ordered HfNCl<sub>0.5</sub>Br<sub>0.5</sub> (R3m) | PBE+D3(BJ) | cell volume (hexagonal axes): 315.4 Å³ | number of atoms in the cell: 18
Co2 Mo1 Pt3 (P-6m2) | PBEsol | volume of the conventional unit cell (Z = 1): 82.50 Å³